First-principles data

Calculations on Ba3Cu4As4 [C2/m, no. 12] with DFT-r2SCAN yield an ε2^inter(3 eV) of 9.2 and an ε2^inter(5 eV) of 7.4.

Calculations on LaSn2S4 [Cmcm] with r2SCAN+rVV10 yield an ε2^inter(0.5 eV) of 6.1, an ε2^inter(0.75 eV) of 6.6, an ε2^inter(1 eV) of 3.8, an ε2^inter(1.25 eV) of 1.9, an ε2^inter(1.5 eV) of 1.4 and an ε2^inter(2 eV) of 4.0.